We ran HSE06 on RbBr2 (space group C2/m) and found that its conventional cell volume (Z = 4) is 514.3 Å³.